Computed values

With r²SCAN, we obtain for Ca3Zn3Ga2 (Cmcm) an orbital-resolved DOS at E_F for Ca 3d (eV⁻¹ per Ca atom) of 0.52, an orbital-resolved DOS at E_F for Zn 3d (eV⁻¹ per Zn atom) of 0.011, an orbital-resolved DOS at E_F for Ga 4s (eV⁻¹ per Ga atom) of 0.030 and an orbital-resolved DOS at E_F for Ga 4p (eV⁻¹ per Ga atom) of 0.68. With r²SCAN, we obtain for LaNiPdAl (P-3m1) an orbital-resolved DOS at E_F for La 5d (eV⁻¹ per La atom) of 0.63, an orbital-resolved DOS at E_F for La 4f (eV⁻¹ per La atom) of 0.083, an orbital-resolved DOS at E_F for Ni 3d (eV⁻¹ per Ni atom) of 0.39, an orbital-resolved DOS at E_F for Pd 4d (eV⁻¹ per Pd atom) of 0.13 and an orbital-resolved DOS at E_F for Al 3p (eV⁻¹ per Al atom) of 0.54.